DFT results

Within r2SCAN, WTa14Zr (Cmmm, #65) is found to have a field gradient Vzz (W) of -2.13 ×10²¹ V/m² and a field gradient's asymmetry (W) of 0.68. Sc4P3Te (P6_3/mmc, #194) was studied in r2SCAN, where its field gradient Vzz (Te) equals 5.41 ×10²¹ V/m² and its field gradient's asymmetry (Te) equals 0.00. IrTe6Cl3 (R-3c) was studied in r2SCAN+rVV10, where its field gradient Vzz (Te) equals 57.9 ×10²¹ V/m², its field gradient's asymmetry (Te) equals 0.57, its field gradient Vzz (Cl) equals -9.15 ×10²¹ V/m², its field gradient's asymmetry (Cl) equals 0.09, its quadrupole coupling size (Cl) equals 18.1 MHz and its highest NQR line (Cl) equals 9.05 MHz. Within r2SCAN, Bi3Sc5S (P6_3/mcm, #193) is found to have a field gradient Vzz (Bi) of 25.0 ×10²¹ V/m², a field gradient's asymmetry (Bi) of 0.10, a quadrupole coupling size (Bi) of 255 MHz, a highest NQR line (Bi) of 42.5 MHz, a field gradient Vzz (S) of -2.49 ×10²¹ V/m² and a field gradient's asymmetry (S) of 0.00. Within r2SCAN, Pb2TlCs2F7 (C2/m, #12) is found to have a field gradient Vzz (Cs) of -7.75 ×10²¹ V/m², a field gradient's asymmetry (Cs) of 0.82, a quadrupole coupling size (Cs) of 0.643 MHz, a highest NQR line (Cs) of 0.128 MHz, a field gradient Vzz (Tl) of -10.5 ×10²¹ V/m² and a field gradient's asymmetry (Tl) of 0.45. Al4Sr2Ba (Immm, #71) was studied in r2SCAN, where its field gradient Vzz (Ba) equals -3.08 ×10²¹ V/m², its field gradient's asymmetry (Ba) equals 0.56, its quadrupole coupling size (Ba) equals 17.5 MHz, its highest NQR line (Ba) equals 9.22 MHz, its field gradient Vzz (Sr) equals 1.17 ×10²¹ V/m² and its field gradient's asymmetry (Sr) equals 0.34. NbBa2N3 (Cmce, #64) was studied in r2SCAN, where its field gradient Vzz (Nb) equals 4.50 ×10²¹ V/m², its field gradient's asymmetry (Nb) equals 0.91, its quadrupole coupling size (Nb) equals 34.8 MHz and its highest NQR line (Nb) equals 5.39 MHz. Co4TaHf (F-43m, #216) was studied in r2SCAN, where its field gradient Vzz (Hf) equals 0.00 ×10²¹ V/m², its field gradient Vzz (Ta) equals 0.00 ×10²¹ V/m², its field gradient Vzz (Co) equals -3.88 ×10²¹ V/m², its field gradient's asymmetry (Co) equals 0.00, its quadrupole coupling size (Co) equals 39.4 MHz and its highest NQR line (Co) equals 8.45 MHz.